Computed values

According to r2SCAN, YCu4Si3 (space group P4/mmm) has an absorption of a small sphere in water (400 to 700 nm) of 19 μm²/μm³ and an absorption of a small sphere in water (700 to 1350 nm) of 7.7 μm²/μm³.
At the r2SCAN level, Zr2CuAl3 (space group No. 194) shows a magnetisation of 0.16 T and a spin polarisation at Fermi level of -16 %.
According to r2SCAN, Sc3Ir2In3 (space group No. 189) has a bulk modulus of 110 GPa.
According to HSE06+D3, C6H7N3OS (space group No. 14) (P = 4 GPa) has a lattice constant a of 10.40 Å, a lattice constant b of 5.256 Å, a lattice constant c of 11.54 Å, a density of 1.789 g/cm³, a mean distance to the nearest neighbour of 1.143 Å and a shortest distance from O to its first shell of neighbours of 1.253 Å.
According to r2SCAN, Y2Cu3ZnAl4 (space group No. 115) has a volume of 17.4 Å³ per atom.
According to r2SCAN, HfTi2NiRh2Al3 (space group No. 38) has a volume of 15.2 Å³ per atom.
According to r2SCAN, YNi4In (space group No. 65) has a reflectance (450 nm) of 56 %, a reflectance (550 nm) of 61 %, a reflectance (633 nm) of 65 % and a reflectance (650 nm) of 65 %.
According to r2SCAN, magnesium fluorotitanate (space group No. 148) (at a temperature of 300 K) has a cubic forces at classical thermal displacements percent of harmonic of 18, a four phonon percent of heat carrying phonons scattering of 21 and a tunnelling percent of conductivity of 11.
At the r2SCAN+rVV10 level, Fr3KPo2 (space group No. 115) shows an energy of formation of -1.01 eV per atom.
At the optB88-vdW level, ZnSiSb2 (space group No. 122) (biaxially strained by +0.5% in the (100) plane) shows an energy relative to the unstrained cell of 0.328 meV/atom and a mean in-plane stress, positive in tension of 0.391 GPa.
At the r2SCAN+rVV10 level, a-(TiO2)0.51(BaO)0.49 (remark: a learned potential made the glass) shows a Cahill-Pohl minimum thermal conductivity at 300 K of 0.69 W/(m K), a Cahill-Pohl minimum thermal conductivity at high temperature of 0.75 W/(m K), a longitudinal speed of sound of 4.29 km/s and a transverse speed of sound of 2.18 km/s.
At the r2SCAN+rVV10 level, SrGd2O4(001) with a ZrTe3(001) overlayer (remark: this method failed a lab check: work of separation) shows a work of separation of 0.52 J/m².
According to r2SCAN, AuAl2 deposited on AlAs(001) has an interface energy of 1.13 J/m².
According to r2SCAN, Pt3Zn7 (space group No. 12) has a states at the Fermi level of 0.30 per eV per atom.
According to HSE06, a statistically disordered mixed crystal of SnS1.744O0.256 (space group No. 164) has a calculated band gap with spin-orbit coupling of 2.55 eV.
At the r2SCAN+rVV10 level, BaAg2GeTe4 (space group No. 23) shows a mean Bader basin volume (Ag) of 23.9 Å³, a mean Bader basin volume (Ba) of 28.6 Å³, a mean Bader basin volume (Ge) of 19.2 Å³ and a mean Bader basin volume (Te) of 40.0 Å³.
At the r2SCAN level, olivine-type NaErGeO4 shows a mean on site force constant (Na) of 63 N/m, a mean on site force constant (Er) of 251 N/m, a mean on site force constant (Ge) of 595 N/m and a mean on site force constant (O) of 233 N/m.
According to r2SCAN, Eu2Co12P7 (space group No. 174) has an elastic constant (C11) of 328 GPa, an elastic constant (C12) of 123 GPa, an elastic constant (C13) of 114 GPa, an elastic constant (C33) of 291 GPa and an elastic constant (C44) of 121 GPa.
At the r2SCAN+U+rVV10 level, Mn(NH2SO3)2·4H2O (space group P21/c) shows a volume of 8.8 Å³ per atom.
According to r2SCAN+rVV10, C26H32N6NiO8 (space group No. 2) has a net moment of 0.03 μB per atom.
At the r2SCAN level, LiTmTa5 (space group No. 99) (remark: 4f moments left out; the magnetic order is undecided) shows a largest atomic moment of 0.17 μB, a magnetisation of 0.03 T, a size of the spin polarisation at Fermi level of 6 % and a lead of parallel spins over the best other order of 1 meV per magnetic atom.
According to r2SCAN+SOC, holes in CaGeF6 (space group R-3) (remark: The holes are so heavy that they may hop rather than move in bands, which the calculation assumes) has a highest power factor over relaxation time (300 K) of 6.0 ×10¹⁰ W/(m K² s), a highest power factor over relaxation time (600 K) of 6.3 ×10¹⁰ W/(m K² s) and a highest power factor over relaxation time (900 K) of 5.7 ×10¹⁰ W/(m K² s).
At the r2SCAN level, BaPdWO6 (space group No. 149) shows a field gradient Vzz (O) of 9.44 ×10²¹ V/m², a field gradient's asymmetry (O) of 0.22, a quadrupole coupling size (O) of 5.85 MHz and a highest NQR line (O) of 1.74 MHz.
At the Boltzmann equation in r2SCAN+rVV10 level, KZnP (space group P63/mmc) (temperature: 300) shows a mean lattice thermal conductivity at 300 K by the Boltzmann equation in r2SCAN of 6.96 W/(m K), a lattice thermal conductivity in r2SCAN with dispersion forces at 300 K in the worst direction of 3.01 W/(m K), a ratio of the lattice thermal conductivity in r2SCAN with dispersion forces at 300 K in the best direction to that in the worst of 3, a mean width of the phonons, as a share of their frequency, in r2SCAN with dispersion forces at 300 K of 0.9 % and a share of the lattice thermal conductivity that is tunnelling between modes at 300 K by the Boltzmann equation in r2SCAN of 1.00 %.